Calculated properties

[PET-OMAD-S (machine-learned potential)] ScBiO4 (Cmmm): frequency of the lowest Γ-point optical mode (negative values denote imaginary frequencies) = 80.16 cm^-1, average linear CTE at 300 K = 4.677 ppm/°C, Grüneisen constant γ at 300 K = 0.823, Cp(300 K) = 118.98 J/(mol K), entropy at 298.15 K = 123.66 J/(mol K)
[r2SCAN] Ca8Pd2Al (C2/m): energy above the convex hull = 69 meV/atom, crystal binding energy relative to isolated atoms = 2.89 eV/atom, DOS at the Fermi level = 0.59 per eV per atom, bare Sommerfeld coefficient = 15.3 mJ/(mol K²), ρ = 2.72 g/cm³
[r2SCAN] Sc3Pd12In (P4/mmm): energy above the convex hull = 3 meV/atom, crystal binding energy relative to isolated atoms = 4.75 eV/atom, DOS at the Fermi level = 0.62 per eV per atom, bare Sommerfeld coefficient = 23.4 mJ/(mol K²), ρ = 10.05 g/cm³
[PBEsol+DMFT] Cr3FeCo4 (I4/mmm), (001) in-plane biaxial strain of +3%, no out-of-plane cell relaxation: electronic specific-heat coefficient γ = 50.208 mJ/(mol K²)
[r2SCAN, harmonic] Sc4As3 (I-43d): ratio of upper to lower edge energy of the lowest-energy phonon gap with the r2SCAN meta-GGA (taken as 1 if gapless) = 1.11, zero-point energy EZP from r2SCAN phonons = 32.5 meV/atom, lattice vibrational entropy (r2SCAN, T = 298 K) = 220.5 J/(mol K)
[r2SCAN+rVV10] K2PaTiTe4 (P2/m): energy above the convex hull = 37 meV/atom, crystal binding energy relative to isolated atoms = 4.08 eV/atom, DOS at the Fermi level = 0.03 per eV per atom, bare Sommerfeld coefficient = 0.56 mJ/(mol K²), ρ = 5.47 g/cm³, energy of formation including the spin-orbit interaction = -1.123 eV/atom
[r2SCAN] PdGa2 (Fm-3m): frequency of the lowest Γ-point optical mode (negative values denote imaginary frequencies) = 155.2 cm^-1, average linear CTE at 300 K = 12.61 ppm/°C, Grüneisen constant γ at 300 K = 1.808, Cp(300 K) = 74.22 J/(mol K), entropy at 298.15 K = 119.01 J/(mol K)
[PBEsol+DMFT] CoCu2Al3 (P-3m1), at the lattice parameters of PtCu2Al3: electronic specific-heat coefficient γ = 5.376 mJ/(mol K²)
[r2SCAN+rVV10] Cu2ZnTe3 (Cc): energy above the convex hull = 49 meV/atom, crystal binding energy relative to isolated atoms = 3.08 eV/atom, DOS at the Fermi level = 0.62 per eV per atom, bare Sommerfeld coefficient = 8.82 mJ/(mol K²), ρ = 6.22 g/cm³, energy of formation including the spin-orbit interaction = -0.174 eV/atom
[r2SCAN+rVV10] La6BiP2S3 (C2/m): energy above the convex hull = 55 meV/atom, crystal binding energy relative to isolated atoms = 5.73 eV/atom, DOS at the Fermi level = 0.37 per eV per atom, bare Sommerfeld coefficient = 10.4 mJ/(mol K²), ρ = 5.96 g/cm³, energy of formation including the spin-orbit interaction = -2.044 eV/atom
[PBEsol] AlB (R-3m): frequency of the lowest Γ-point optical mode (negative values denote imaginary frequencies) = 174.8 cm^-1, average linear CTE at 300 K = 11.15 ppm/°C, in-plane (⊥ c) coefficient of linear thermal expansion at 300 K = 7.548 ppm/°C, αc at 300 K = 18.36 ppm/°C, Grüneisen constant γ at 300 K = 1.661, Cp(300 K) = 36.70 J/(mol K)
[PBEsol+DMFT] Pd4Ni (I4/mmm), ε_[110] = -2%, uniaxial: electronic specific-heat coefficient γ = 43.525 mJ/(mol K²)
[PBEsol+DMFT] HfNbTi2N2 (Pm): electronic specific-heat coefficient γ = 7.518 mJ/(mol K²)
[PBEsol+DMFT] ZrNiAs (Cmcm): electronic specific-heat coefficient γ = 6.150 mJ/(mol K²)
[PBEsol+DMFT] TiIrPtAu (Pmmm): electronic specific-heat coefficient γ = 2.516 mJ/(mol K²)
[r2SCAN] LiLa2ReO6 (P21/c): isochoric molar heat capacity at 50 K = 39 J/(mol K), isochoric molar heat capacity at 100 K = 92 J/(mol K), isochoric molar heat capacity at 200 K = 165 J/(mol K), isochoric molar heat capacity at 298 K = 201 J/(mol K), isochoric molar heat capacity at 600 K = 235 J/(mol K), isochoric molar heat capacity at 1000 K = 244 J/(mol K)